Simulation summary

According to HSE06+D3, Y2Cl2IBr3 (space group No. 1) has a unit cell volume of 298.1 Å³ and a number of formula units Z of 1.
According to optB88-vdW, AgZnGaS3 (space group No. 8) has a unit cell volume of 262.5 Å³ and a number of atoms in the cell of 12.
At the DFT (r2SCAN) level, ThSc2 (space group No. 166) shows a unit cell volume (hexagonal axes) of 243.8 Å³ and a number of formula units Z of 3.
According to DFT (PBE), InGaAlP3 (space group No. 156) has a unit cell volume of 135.8 Å³ and a number of formula units Z of 1.
According to PET-OMat-S (machine-learned potential), InGaNAs (space group No. 156) has a unit cell volume of 78.10 Å³, a number of atoms in the cell of 4 and a volume per atom of 19.53 Å³.
At the vdW-DF2 level, InBiTe2 (space group No. 160) shows a unit cell volume (hexagonal axes) of 496.9 Å³ and a number of atoms in the cell of 12.
At the DFT (LDA) level, Sb2S3 (diantimony trisulfide) (space group No. 164) shows a unit cell volume of 118.6 Å³ and a number of formula units Z of 1.
According to PET-MAD-S 1.6+D3(BJ) (machine-learned potential), In3Ga2AlP6 (space group No. 156) has a unit cell volume of 272.0 Å³ and a number of formula units Z of 1.
According to DFT (PBEsol), Pb2CdSn3S6 (space group No. 12) has a unit cell volume (24 atoms) of 575.2 Å³.
At the MACE-MPA-0 (machine-learned potential) level, Ba2GdSbO6 (space group Fm-3m) shows a unit cell volume of 630.3 Å³, a number of formula units Z of 4 and a volume per atom of 15.76 Å³.
According to r²SCAN+rVV10, Ti2Si3Se (space group No. 63) has a unit cell volume of 362.9 Å³, a number of formula units Z of 4 and a volume per atom of 15.12 Å³.
At the DFT (r2SCAN) level, VPb2 (space group No. 70) shows a unit cell volume (48 atoms) of 1068 Å³.
At the DFT (PBEsol) level, L12 Ni3Ge (space group No. 221) shows a unit cell volume (Z = 1) of 43.72 Å³.
At the HSEsol level, Y4Te3S4 (space group C2/m) shows a unit cell volume (22 atoms) of 590.7 Å³.
At the r²SCAN+U level, HfVSi2O7 (space group C2) shows a unit cell volume (Z = 2) of 256.5 Å³.
At the DFT (PBEsol) level, Ga3PAs2 (space group No. 44) shows a unit cell volume of 261.1 Å³ and a number of atoms in the cell of 12.
According to r²SCAN+D3(BJ)-ATM, Mg4SnSiO8 (space group No. 216) has a unit cell volume of 576.8 Å³, a number of atoms in the cell of 56 and a volume per atom of 10.30 Å³.
At the DFT (r2SCAN) level, Hf2ON2 (space group No. 73) shows a unit cell volume (Z = 16) of 1014 Å³.
At the PET-OMat-S (machine-learned potential) level, TiWRu3Ni3 (space group No. 25) shows a unit cell volume (8 atoms) of 104.8 Å³.
According to SevenNet-0 (machine-learned potential), BaV3O8 (space group No. 12) has a unit cell volume of 382.0 Å³, a number of formula units Z of 2 and a volume per atom of 15.92 Å³.
According to DFT (PBE), Ni3Te2 (space group No. 11) has a unit cell volume (Z = 2) of 177.2 Å³.
At the GFN1-xTB (tight binding) level, Al2InGa9N12 (space group No. 8) shows a unit cell volume (48 atoms) of 631.7 Å³.
According to AM05, KInS2 (space group C2/c) has a unit cell volume of 1828 Å³, a number of atoms in the cell of 64 and a volume per atom of 28.56 Å³.
At the vdW-DF-cx level, ScSI (space group Pmmn) shows a unit cell volume of 172.9 Å³, a number of formula units Z of 2 and a volume per atom of 28.82 Å³.